First-principles data

According to r2SCAN+rVV10, monoclinic VTa$_2$Se$_6$ (C2/m, No. 12) has an electrons per atom (filled shells, Ta 5d) of 3.7, an electrons per atom (filled shells, V 3d) of 3.8, a band centre from the Fermi level (filled shells, V 3d) of -1.58 eV, an electrons per atom (filled shells, Se 4p) of 4.4 and a band centre from the Fermi level (filled shells, Se 4p) of -3.22 eV.
At the r2SCAN meta-GGA level, tetragonal Ga$_4$Zn$_3$MgCa$_2$ (P-4m2, No. 115) shows an electrons per atom (filled shells, Zn 3d) of 9.9, a band centre from the Fermi level (filled shells, Zn 3d) of -7.48 eV, an electrons per atom (filled shells, Ga 4s) of 1.5, a band centre from the Fermi level (filled shells, Ga 4s) of -6.23 eV, an electrons per atom (filled shells, Ga 4p) of 3.1 and a band centre from the Fermi level (filled shells, Ga 4p) of -2.40 eV.
According to r2SCAN meta-GGA, NaSbCl2F4 (P42/m) has an electrons per atom (filled shells, Sb 5s) of 0.8, a band centre from the valence band top (filled shells, Sb 5s) of -8.28 eV, an electrons per atom (filled shells, Sb 5p) of 1.0, a band centre from the valence band top (filled shells, Sb 5p) of -4.34 eV, an electrons per atom (filled shells, Cl 3p) of 5.4 and a band centre from the valence band top (filled shells, Cl 3p) of -0.76 eV.
At the r2SCAN+rVV10 level, C20H14F4N4O2 (P-1) shows an electrons per atom (filled shells, N 2p) of 3.6, a band centre from the valence band top (filled shells, N 2p) of -3.94 eV, an electrons per atom (filled shells, F 2p) of 5.2 and a band centre from the valence band top (filled shells, F 2p) of -6.18 eV.
At the r2SCAN+rVV10 level, AlCl₃ (C2/m) shows an electrons per atom (filled shells, Al 3p) of 1.5, an electrons per atom (filled shells, Cl 3p) of 5.4 and a band centre from the valence band top (filled shells, Cl 3p) of -1.79 eV.
At the r2SCAN meta-GGA level, AuCu3-type Tl$_3$Tb shows an electrons per atom (filled shells, Tb 5d) of 2.2, a band centre from the Fermi level (filled shells, Tb 5d) of -2.12 eV, an electrons per atom (filled shells, Tl 6s) of 1.4, a band centre from the Fermi level (filled shells, Tl 6s) of -6.30 eV, an electrons per atom (filled shells, Tl 6p) of 1.8 and a band centre from the Fermi level (filled shells, Tl 6p) of -2.87 eV.
According to r2SCAN meta-GGA, Ti2PdGe2 (C2/m) has an electrons per atom (filled shells, Ge 4p) of 3.1 and a band centre from the Fermi level (filled shells, Ge 4p) of -3.71 eV.
According to r2SCAN meta-GGA, orthorhombic Sn$_4$PdRuCa$_2$ (Amm2, No. 38) has an electrons per atom (filled shells, Sn 5p) of 2.9 and a band centre from the Fermi level (filled shells, Sn 5p) of -3.01 eV.
According to r2SCAN meta-GGA, rhombohedral Mg$_2$CaLi$_2$Si$_2$ (R-3m, No. 166) has an electrons per atom (filled shells, Si 3p) of 4.4 and a band centre from the valence band top (filled shells, Si 3p) of -2.08 eV.
At the r2SCAN meta-GGA level, monoclinic In$_2$Ag$_8$Sc (C2/m, No. 12) shows an electrons per atom (filled shells, Sc 3d) of 1.8, a band centre from the Fermi level (filled shells, Sc 3d) of -2.30 eV, an electrons per atom (filled shells, Ag 4d) of 9.8, a band centre from the Fermi level (filled shells, Ag 4d) of -5.23 eV, an electrons per atom (filled shells, In 5s) of 1.3 and a band centre from the Fermi level (filled shells, In 5s) of -5.94 eV.
According to r2SCAN+U+rVV10, Cs2VI2Br4 (I4/mmm) has an electrons per atom (filled shells, Br 4p) of 5.4 and a band centre from the valence band top (filled shells, Br 4p) of -2.17 eV.
According to r2SCAN meta-GGA, Pb2Te2O7 (Cm) has an electrons per atom (filled shells, Pb 6s) of 1.9, a band centre from the valence band top (filled shells, Pb 6s) of -5.09 eV, an electrons per atom (filled shells, Pb 6p) of 0.9, a band centre from the valence band top (filled shells, Pb 6p) of -3.14 eV, an electrons per atom (filled shells, Te 5s) of 1.0 and a band centre from the valence band top (filled shells, Te 5s) of -8.96 eV.
At the r2SCAN+rVV10 level, C16H13BrO2S (P-1) shows an electrons per atom (filled shells, S 3p) of 2.8, a band centre from the valence band top (filled shells, S 3p) of -5.27 eV, an electrons per atom (filled shells, Br 4p) of 5.0 and a band centre from the valence band top (filled shells, Br 4p) of -2.71 eV.
According to r2SCAN meta-GGA, tetragonal GaZn$_3$La$_2$Ge$_4$ (P-4m2, No. 115) has an electrons per atom (filled shells, Ge 4p) of 3.2 and a band centre from the Fermi level (filled shells, Ge 4p) of -3.41 eV.
According to r2SCAN meta-GGA, cubic ZnAu$_6$Ba$_2$Si (Fm-3m, No. 225) has an electrons per atom (filled shells, Si 3p) of 3.4 and a band centre from the Fermi level (filled shells, Si 3p) of -4.07 eV.
At the r2SCAN meta-GGA level, Sm2Al3Ge4 (Cmce) shows an electrons per atom (filled shells, Sm 5d) of 2.2, a band centre from the Fermi level (filled shells, Sm 5d) of -3.26 eV, an electrons per atom (filled shells, Al 3p) of 1.9, a band centre from the Fermi level (filled shells, Al 3p) of -5.17 eV, an electrons per atom (filled shells, Ge 4s) of 1.3 and a band centre from the Fermi level (filled shells, Ge 4s) of -8.87 eV.
At the r2SCAN meta-GGA level, monoclinic B$_3$AsO$_6$ (C2/c, No. 15) shows an electrons per atom (filled shells, O 2p) of 4.9 and a band centre from the valence band top (filled shells, O 2p) of -3.71 eV.
According to r2SCAN meta-GGA, monoclinic Ga$_3$Zn$_9$La (C2/m, No. 12) has an electrons per atom (filled shells, Ga 4s) of 1.4, a band centre from the Fermi level (filled shells, Ga 4s) of -6.87 eV, an electrons per atom (filled shells, Ga 4p) of 3.1 and a band centre from the Fermi level (filled shells, Ga 4p) of -3.95 eV.
At the r2SCAN meta-GGA level, tetragonal Pt$_4$PdLa$_2$As$_3$ (P-4m2, No. 115) shows an electrons per atom (filled shells, La 5d) of 2.1, a band centre from the Fermi level (filled shells, La 5d) of -2.96 eV, an electrons per atom (filled shells, La 4f) of 0.2, a band centre from the Fermi level (filled shells, La 4f) of -2.08 eV, an electrons per atom (filled shells, Pd 4d) of 9.3 and a band centre from the Fermi level (filled shells, Pd 4d) of -2.67 eV.
According to r2SCAN+U, tetragonal IrCo$_2$O$_6$ (P4$_2$/mnm, No. 136) has an electrons per atom (filled shells, Co 3d) of 7.1, a band centre from the valence band top (filled shells, Co 3d) of -3.12 eV, an electrons per atom (filled shells, Ir 5d) of 6.2, a band centre from the valence band top (filled shells, Ir 5d) of -4.82 eV, an electrons per atom (filled shells, O 2p) of 4.8 and a band centre from the valence band top (filled shells, O 2p) of -4.39 eV.
According to r2SCAN meta-GGA, triclinic Tc$_3$Na$_2$O$_7$ (P-1, No. 2) has an electrons per atom (filled shells, Tc 4d) of 4.9, a band centre from the valence band top (filled shells, Tc 4d) of -3.92 eV, an electrons per atom (filled shells, O 2p) of 4.9 and a band centre from the valence band top (filled shells, O 2p) of -4.43 eV.
According to r2SCAN meta-GGA, trigonal ZnNi$_2$ (P-3m1, No. 164) has an electrons per atom (filled shells, Ni 3d) of 9.0, a band centre from the Fermi level (filled shells, Ni 3d) of -1.69 eV, an electrons per atom (filled shells, Zn 3d) of 10 and a band centre from the Fermi level (filled shells, Zn 3d) of -7.29 eV.
At the r2SCAN+rVV10 level, C13H15NO5 (P-1) shows an electrons per atom (filled shells, N 2p) of 2.7 and a band centre from the valence band top (filled shells, N 2p) of -6.68 eV.
At the r2SCAN+rVV10 level, monoclinic CsH$_4$I$_3$ (C2/m, No. 12) shows an electrons per atom (filled shells, Cs 5p) of 6.0, a band centre from the valence band top (filled shells, Cs 5p) of -7.57 eV, an electrons per atom (filled shells, H 1s) of 1.0, a band centre from the valence band top (filled shells, H 1s) of -4.99 eV, an electrons per atom (filled shells, I 5p) of 5.2 and a band centre from the valence band top (filled shells, I 5p) of -1.43 eV.